At the LDA level, V6AlSn (Pm-3) (remark: doubtful) shows a mean atomic volume of 13.7 A^3/atom. According to PET-OMat-S (machine-learned potential), cubic ZrIrZnIn (F-43m, #216) (-1% uniaxial strain along [110]) has a min. optical phonon freq. at Γ (imag. as negative) of 94.64 cm^-1. At the r2SCAN+rVV10 level, monoclinic C12H9Cl2N5OZn2 (C2/c, #15) shows a bulk elastic modulus of 22 GPa. According to N12, a neutral interstitial C atom in orthorhombic Ta6Mo5Co (Immm, #71) (24-atom cell, from the pure elements) (remark: doubtful: it includes the strain energy of another functional's geometry) has a ΔE_f of -0.09 eV. According to SevenNet-0 (machine-learned potential), monoclinic K2OsRuF12 (C2, #5) (remark: without LO-TO splitting) has a highest phonon wavenumber at q = 0 (without LO–TO splitting) of 625 cm^-1. At the r2SCAN level, trigonal BAs3N (P-3, #147) shows a magnetic moment of 0.00 Bohr magnetons per atom. According to r2SCAN with spin–orbit coupling, VCo4Pt (P6/mmm) has a spin-only magnetisation of 0.85 T. At the r2SCAN level, Y6AsO12 (R-3) shows an average phonon frequency of 325 cm^-1, a θ_D (from mean phonon frequency) of 623 K, a widest phononic band gap of 30 cm^-1, an E_ZPE of 60.4 meV atom⁻¹ and a constant-volume specific heat (Cv, 298 K) of 0.474 kJ/(kg K). According to r2SCAN+rVV10 and r2SCAN, orthorhombic CaAg2SiSe4 (I222, #23) has an average longitudinal optical (LO) phonon energy of 19 meV. According to r2SCAN, a tetragonal SrRu2As2(001) slab (I4/mmm, #139) (a half layer of Sr termination above As) has an out-of-plane displacement of outer strontium atoms (positive away from the slab centre) of -0.45 Å. At the PBEsol level, Fe2PtNi5 (Cmmm) (+1.5% biaxial strain in the (001) plane, other dimensions held) shows an average nearest-neighbor distance of 2.496 Å, a minimum first-shell coordination distance d_min of Ni of 2.464 Å and a distance from nickel to the furthest atom in its first coordination sphere of 2.661 Å. At the DD-RSH-CAM level, Li incorporated on the Mg sublattice in antiperovskite Mg3BiN shows a (0/1-) level relative to the valence band maximum of 0.00 eV and a (0/1-) level's depth below the conduction band minimum of 1.12 eV. According to PBEsol, tetragonal K2PI5 (I4mm, #107) has a theoretical minimum direct band gap of 1.848 eV. At the r2SCAN level, tetragonal La2Ir4AuSb3 (P-4m2, #115) shows a mean Bader basin volume V_Bader of La of 21.4 Å³, a mean Bader basin volume V_Bader of Ir of 22.9 Å³, a mean Bader basin volume V_Bader of Au of 20.2 Å³ and a mean Bader basin volume V_Bader of Sb of 19.8 Å³. At the strained cells' levels (r2SCAN, without spin-orbit coupling) level, cubic antiperovskite Ca3BiN shows a valence-band deformation potential of 2.3 eV. According to r2SCAN, triclinic Ba6Nb2O11 (P1, #1) has a number of electrons in occupied 5p states per Ba atom of 5.9, a mean energy of the filled barium 5p states measured from the valence band edge of -10.73 eV, a number of electrons in occupied 4d states per Nb atom of 2.6, a mean energy of the filled niobium 4d states measured from the valence band edge of -3.00 eV, a number of electrons in occupied 2p states per O atom of 5.2 and a mean energy of the filled oxygen 2p states measured from the valence band edge of -1.55 eV. At the r2SCAN+U+rVV10 level, CrCl3·6H2O (C2/c) shows a spontaneous magnetization of 0.15 T. According to r2SCAN with HSE06 band edges, N incorporated on the Si sublattice in orthorhombic barium disilicide (site 4c at 0.2 0.25 0.47, in the growth that favours it most) (remark: further charges may be stable) has a formation energy E_f of the defect with charge +1 for a Fermi level at the top of the valence band of 1.53 eV, a formation energy E_f of the defect with charge 0 for a Fermi level at the top of the valence band of 2.67 eV and a formation energy E_f of the defect with charge -1 for a Fermi level at the top of the valence band of 3.77 eV. At the LDA level, Ag incorporated on the Zn sublattice in tetragonal MgZn2Al2 (I4/mmm, #139) (1 in 10) (remark: doubtful: it includes the strain energy of another functional's geometry) shows a ΔE_sub of -0.15 eV. According to r2SCAN+U, monoclinic LiFeSiO4 (Pc, #7) has an energy above hull (E_hull) of 82 meV atom⁻¹ and a ρ of 3.10 g cm⁻³. According to r2SCAN, Cu4BiP10 (R3m) has an intraband plasma frequency of 2.56 eV, an rms Fermi velocity ⟨v_F²⟩^(1/2) of 4.82 ×10⁵ m/s, a ρ_0λ product of 37.3 ×10⁻¹⁶ Ω m², a minimum plasma frequency of 2.00 eV, a maximum plasma energy ħω_p of 2.80 eV and a product of resistivity and electron mean free path along the most favourable axis of 30.5 ×10⁻¹⁶ Ω m². At the r2SCAN+U level, trigonal LiCeSnBr6 (P-31c, #163) shows a magnetic moment of 0.11 Bohr magnetons per atom. At the r2SCAN level, hexagonal ZrPd2Be3 (P6/mmm, #191) (spin-orbit: if heavy) shows a lowest principal value of ρ_e-ph at 300 K from r2SCAN with any correction for spin-orbit interaction of 19.68 μΩ-cm, a r2SCAN electrical resistivity anisotropy ratio (max/min, including any SOC correction) of 4.16, a resistivity due to phonon scattering at 77 K, calculated with Ziman's formula of 5.63 μΩ-cm, a temperature coefficient of the phonon-limited resistivity at 300 K (r2SCAN, with any spin-orbit correction) of 0.379 % per K, an electron Drude lifetime τ_D at T = 300 K from r2SCAN, with spin–orbit correction if any of 4.7 fs and a r2SCAN plasma energy including any spin-orbit correction of 5.11 eV. According to r2SCAN+rVV10 shifted to the HSE06 gap, monoclinic HgAl2Cl8 (C2/c, #15) has a RI (long-wavelength limit) of 1.76, an optical dielectric constant of 3.11, a RI at 589 nm of 1.80, a birefringence in the long-wavelength limit of 0.023, a birefringence value (Δn) at λ = 589 nm of 0.028 and an Abbe number of 29.